CGe3 in P63mc, No. 186 by GFN1-xTB (tight binding) -> unit cell volume 148.6 Å³, number of formula units Z 2
Co in Fm-3m by PBE -> unit cell volume (4 atoms) 43.85 Å³, volume per atom 10.96 Å³
ClLaNb2NiO7 in P4/mmm, No. 123 by PBEsol (remark: doubtful) -> unit cell volume (12 atoms) 171.1 Å³
Mn3Ni2Rh in P-3m1 by r2SCAN -> unit cell volume 78.06 Å³, number of atoms in the cell 6, volume per atom 13.01 Å³